First-principles data

B3 N2 Sb1 (I-4m2, tetragonal) by DFT (PBE) => ΔE_f 0.10 eV/atom